{"compound": "orthorhombic Ta2MoBAs", "space_group": "Cmcm, #63", "method": "r2SCAN+rVV10", "ΔHf [eV atom⁻¹]": -0.43}
{"compound": "NbVRu2", "space_group": "P4/mmm", "method": "HSE06", "ΔHf [eV atom⁻¹]": -0.28}
{"compound": "monoclinic Ba2Ni2As2N", "space_group": "C2/m, #12", "method": "r2SCAN", "ΔHf [eV atom⁻¹]": -0.76}
{"compound": "orthorhombic Cd2LaPt", "space_group": "Cmcm, #63", "method": "AM05", "remark": "doubtful: it includes the strain energy of another functional's geometry", "ΔHf [eV atom⁻¹]": -0.65}
{"compound": "monoclinic Mg3InN3", "space_group": "P2/m, #10", "method": "r2SCAN", "ΔHf [eV atom⁻¹]": -0.64}
{"compound": "orthorhombic Y5Mn2C7", "space_group": "Cmmm, #65", "method": "r2SCAN", "ΔHf [eV atom⁻¹]": -0.38}
{"compound": "trigonal Ti36In18N17F", "space_group": "P-3m1, #164", "system": "nonmagnetic calculation", "method": "r2SCAN", "ΔHf [eV atom⁻¹]": -1.19}
{"compound": "tetragonal Hf4Pd15Au", "space_group": "P4/mmm, #123", "method": "r2SCAN", "ΔHf [eV atom⁻¹]": -0.75}
{"compound": "tetragonal ordered Mg0.25Cd0.75Te", "space_group": "I-42m, #121", "method": "r2SCAN+rVV10", "ΔHf [eV atom⁻¹]": -0.64}
{"compound": "monoclinic Tl2MgS2", "space_group": "C2/c, #15", "system": "nonmagnetic calculation", "method": "r2SCAN+rVV10", "ΔHf [eV atom⁻¹]": -0.84}
{"compound": "orthorhombic Ba2InSi", "space_group": "Amm2, #38", "method": "r2SCAN", "ΔHf [eV atom⁻¹]": -0.50}
{"compound": "Nb4CoAs", "space_group": "P4/mcc", "method": "r2SCAN+rVV10", "ΔHf [eV atom⁻¹]": -0.33}
{"compound": "monoclinic AuIn2", "space_group": "C2/m, #12", "method": "r2SCAN", "ΔHf [eV atom⁻¹]": -0.23, "experimental value": "AuIn2 (Fm-3m): formation enthalpy = -0.26 eV/atom (298.15 K)"}
{"compound": "tetragonal Ti4NbIn3", "space_group": "I4/mmm, #139", "method": "r2SCAN", "ΔHf [eV atom⁻¹]": -0.23}
{"compound": "tetragonal Ti2VFe", "space_group": "P4/mmm, #123", "method": "r2SCAN", "ΔHf [eV atom⁻¹]": -0.10}
{"compound": "tetragonal MgIn2Se4", "space_group": "P-42m, #111", "method": "PBEsol", "ΔHf [eV atom⁻¹]": -0.71}
{"compound": "tetragonal SiGa", "space_group": "I-4m2, #119", "method": "PBEsol", "ΔHf [eV atom⁻¹]": 0.21}
{"compound": "trigonal TaMoN2", "space_group": "P-3m1, #164", "method": "r2SCAN", "ΔHf [eV atom⁻¹]": -0.79}
{"compound": "rhombohedral Sc2In2YN5", "space_group": "R-3m, #166", "method": "r2SCAN", "ΔHf [eV atom⁻¹]": -1.21}
{"compound": "orthorhombic GaGeF7", "space_group": "C2221, #20", "method": "r2SCAN+rVV10", "ΔHf [eV atom⁻¹]": -2.73}
{"compound": "CsKAgSb", "space_group": "P21/m", "method": "r2SCAN+D3(BJ)+SOC", "ΔHf [eV atom⁻¹]": -0.49}
{"compound": "monoclinic TiSn2S2Se4", "space_group": "C2/m, #12", "method": "BEEF-vdW", "ΔHf [eV atom⁻¹]": -0.57}
{"compound": "monoclinic CdInGaSe2Te2", "space_group": "C2, #5", "method": "PET-MAD-S 1.6 (machine-learned potential)", "ΔHf [eV atom⁻¹]": -0.62}
{"compound": "monoclinic RbSr2NpO6", "space_group": "P21/c, #14", "method": "r2SCAN", "ΔHf [eV atom⁻¹]": -2.87}